First-principles data

When Na5Al3F14 [P4/mnc] is calculated with r2SCAN+rVV10, the unit-cell volume is 492.4 Å³, the number of formula units Z is 2 and the volume per atom is 11.19 Å³.